{"compound": "K2ReH9", "space_group": "R32", "method": "DFT (r2SCAN)", "unit cell volume (hexagonal axes) [Å³]": 514.8, "number of atoms in the cell": 36, "volume per atom [Å³]": 14.30}